AgKBr₂ (P3̄m1) was studied in DFT (PBEsol), where its cell volume (4 atoms) equals 112.4 Å³ and its volume per atom equals 28.11 Å³. Within r2SCAN+rVV10, RuAsTe (P2₁/c) is found to have a cell volume of 236.6 Å³, a number of formula units Z of 4 and a volume per atom of 19.72 Å³. Within r2SCAN+rVV10, Ge₂H₁₂B₂N₂ (P2₁/c) is found to have a cell volume (Z = 2) of 338.6 Å³. BaGa₄Se₇ (BGSe) (Pc) was studied in r2SCAN+D4, where its cell volume (Z = 2) equals 632.4 Å³ and its volume per atom equals 26.35 Å³. In₂YRbI₆ (R3) was studied in SevenNet-l3i5 (machine-learned potential) (remark: doubtful: it relaxed to a cell whose proportions differ from the given one's by over 8%), where its cell volume (hexagonal axes, Z = 3) equals 1666 Å³ and its volume per atom equals 55.52 Å³. Within Stillinger-Weber (force field), Zn5S2Se2Te (Imm2) is found to have a cell volume of 459.2 Å³ and a number of formula units Z of 2. Within r2SCAN+SOC, In₂Y₂Se (R3̄m) is found to have a cell volume (hexagonal axes, Z = 3) of 389.4 Å³. Within r2SCAN meta-GGA, Ta₆Hf₂SiGe₃ (C2) is found to have a cell volume (24 atoms) of 409.7 Å³. Within r2SCAN+rVV10, SnO (stannous oxide) (P31c) is found to have a cell volume (Z = 8) of 302.4 Å³ and a volume per atom of 18.90 Å³. Ba2CaScTi2O9 (P-3m1) was studied in mBEEF, where its cell volume equals 195.8 Å³ and its number of formula units Z equals 1. Zn₂BaO₃ (Immm) was studied in r2SCANh, where its cell volume equals 158.3 Å³ and its number of atoms in the cell equals 12. ScBN2 (P3m1) was studied in rev-vdW-DF2, where its cell volume (8 atoms) equals 74.13 Å³. Tl3TaSe4 (I-43m) was studied in DFT (PBE), where its cell volume (Z = 2) equals 523.3 Å³. SnCaO₂ (P4mm) was studied in optB88-vdW, where its cell volume (4 atoms) equals 73.11 Å³. Within r2SCAN+U, Nb₂CoCa₃O₉ (P2₁/c) is found to have a cell volume of 717.6 Å³ and a number of atoms in the cell of 60. Within r2SCAN+U, RbBa2Cr2F11 (I4/mmm) is found to have a cell volume (32 atoms) of 536.0 Å³. Within r2SCAN meta-GGA, Bi₂Pd₃Ba (C2/m) is found to have a cell volume (36 atoms) of 872.3 Å³ and a volume per atom of 24.23 Å³. Within PET-MAD-S 1.6 (machine-learned potential), W₈TiTa (P1̄) is found to have a cell volume (Z = 1) of 161.3 Å³ and a volume per atom of 16.13 Å³. rock-salt VN (Fm-3m) was studied in PET-OMat-S (machine-learned potential), where its cell volume (Z = 4) equals 70.22 Å³. Within PBE+U, CrAgScO₄ (Imma) is found to have a cell volume of 348.3 Å³, a number of formula units Z of 4 and a volume per atom of 12.44 Å³. Ag₂LiF₆ (P321) was studied in SevenNet-0 (machine-learned potential), where its cell volume equals 127.6 Å³ and its number of atoms in the cell equals 9. In₂CAt₂ (P3̄m1) was studied in r2SCAN+D3(BJ), where its cell volume (Z = 1) equals 131.5 Å³. ZnPt₂Ca₂ (Immm) was studied in r2SCAN+rVV10, where its cell volume equals 205.8 Å³ and its number of atoms in the cell equals 10. Within DFT (PBE), Sn3C5 (P-43m) is found to have a cell volume of 105.5 Å³ and a number of formula units Z of 1. GaInN₂ (P4/mmm) was studied in DFT (PBEsol), where its cell volume equals 44.78 Å³, its number of formula units Z equals 1 and its volume per atom equals 11.19 Å³. Within PET-MAD-S 1.6+D3(BJ) (machine-learned potential), BiCdSbF₈ (Cm) is found to have a cell volume of 332.1 Å³, a number of formula units Z of 2 and a volume per atom of 15.09 Å³. CsCrO3Cl (R3m) was studied in DFT (PBE), where its cell volume (hexagonal axes, 18 atoms) equals 559.3 Å³. Within r2SCAN meta-GGA, InGeI2Br (Cm) is found to have a cell volume of 737.1 Å³ and a number of atoms in the cell of 20. tetragonal dimanganese antimonide (P4/nmm) was studied in B3LYP, where its cell volume equals 125.3 Å³ and its number of atoms in the cell equals 6. Cr₄Sr₂KP₄ (P4mm) was studied in r2SCAN+rVV10, where its cell volume (22 atoms) equals 495.9 Å³. Within BEEF-vdW, IrSc₆Se₂ (P6̄2m) is found to have a cell volume (9 atoms) of 183.3 Å³. FeWTa₂ (P4/mmm) was studied in r2SCAN meta-GGA, where its cell volume equals 62.92 Å³ and its number of formula units Z equals 1.